Computed values

When CaZn2GaGe (calcium zinc gallium germanide) (#44) is calculated with DFT-r2SCAN, the number of electrons in occupied 4s states per Ge atom is 1.5, the centroid of the occupied Ge 4s PDOS (EF = 0) is -9.01 eV, the number of electrons in occupied 4p states per Ge atom is 3.7 and the centroid of the occupied Ge 4p PDOS (EF = 0) is -3.23 eV.